[a search for hops corrected in HSE06 (with a learned potential, which alone relaxed some or all structures)] Li3GaN2 (Ia-3), ion: Li, by: vacancy, directions: 3: migration barrier for Li by vacancies in all three directions, by HSE06 = 0.17 eV